Compound  Space group  System  Method  Remark  Result
largely disordered SrW on amorphous HfO2 with 2 O/nm² between them  -  -  r²SCAN with HSE06 band edges  a learned potential made the glass; doubtful  p-type Schottky barrier 4.564 eV
V3CP  Cmcm  (100) surface, top layer V3CP, then V3CP  r²SCAN  -  work function φ 4.00 eV
Y3Al5O12  Ia-3d  Si migration by the interstitial mechanism, garnet, charge +2  r²SCAN  1 of the search's elastic bands or relaxations gave no result, which could hide a lower path; In r2SCAN a form with the displaced host atom further from the guest, or the host further rearranged, lies up to 0.4 eV below the lowest compact form  migration barrier for 3D percolation 1.29 eV
2H-WS2  -  indium substitutional on tungsten  HSE  further charges may be stable  no-phonon line energy for electron trapping by the defect in charge state 0 1.14 eV; relaxation energy for electron capture in charge state 0 0.07 eV; emission peak energy for radiative electron capture in charge state 0 1.07 eV; emission FWHM at 300 K for electron capture in charge state 0 0.14 eV
CuAl2-type Ta2Ni  I4/mcm  -  r²SCAN  -  T_c using a Morel–Anderson pseudopotential μ* of 0.10 2.6 K; T_c using a Morel–Anderson pseudopotential μ* of 0.16 0.94 K
Hg3NbF6  P-31m  -  r²SCAN+rVV10  -  d_NN(Nb–F) 1.91 Å; smallest mercury–mercury separation d_min 2.91 Å
Os2As3P  Pm  -  r²SCAN  -  mean Bader charge on osmium atoms 0.01 e; mean Bader charge on arsenic atoms 0.02 e; mean Bader charge on phosphorus atoms -0.10 e
La2AgMnSe5 (lanthanum silver manganese selenide)  Cmcm  -  r²SCAN  -  average volume of silver atoms by Bader partitioning 20.0 Å³; average volume of lanthanum atoms by Bader partitioning 21.9 Å³; average volume of manganese atoms by Bader partitioning 11.9 Å³; average volume of selenium atoms by Bader partitioning 28.6 Å³
ZnCo2Se4 (zinc cobalt selenide)  Fd-3m  -  HSE06+SOC  -  intrinsic carrier density at 600 K 3e+16 cm⁻³; intrinsic carrier density at 900 K 1.1e+18 cm⁻³
In2Si1.5Ge0.5O7  C2/m  random alloy  r²SCAN  -  alloy mixing energy E_mix 3.0 meV/atom; regular solution parameter Ω 0.089 eV per shared site; calculated density 5.19 g/cm^3; volume in excess of the Vegard's law prediction 0.0 %
β-AgAlO2  -  aluminum vacancy defect, host decomposition products as atomic reservoirs  r²SCAN with HSE06 band edges  -  defect formation energy at the valence band maximum (q = -2) 7.09 eV; defect formation energy at the valence band maximum (q = -3) 9.75 eV
CaSiTeO6  P-31c  -  r²SCAN  -  G-modulus 71.3 GPa; elastic modulus (E) 181 GPa; Poisson's coefficient ν 0.27; calculated density 4.55 g/cm^3; bulk modulus 117 GPa; universal anisotropy index A^U 1.2
LaCuGe3  P2/m  -  r²SCAN  -  unscreened Drude plasma frequency ħω_p 2.98 eV; lowest unscreened intraband plasma energy over electric-field directions 1.97 eV; lowest plasmon frequency 14.76 eV; solar energy absorption of an opaque layer 41 %; luminous transmittance of a 10 nm thick film 22 %; spectral width of the indefinite-permittivity range 0.00 eV
intermetallic V6WMn2  C2/m  -  r²SCAN  -  Fermi-level density of states g(E_F) in the presence of SOC 0.74 per eV per atom; spin-orbit-corrected cohesive energy E_coh 4.71 eV/atom
B-Nb2O5  -  silicon substitutional on niobium  HSE  -  (3+/−) level relative to the valence band maximum 1.69 eV; (3+/−) level's depth below the conduction band minimum 2.41 eV
Co2PdTe2 (cobalt palladium telluride)  I4/mmm  -  r²SCAN  the magnetic order is undecided  largest local moment 1.74 μ_B; J_s 0.00 T; abs(P(E_F)) 0.00 %; energy advantage of parallel spin alignment over the best alternative arrangement -2 meV per magnetic atom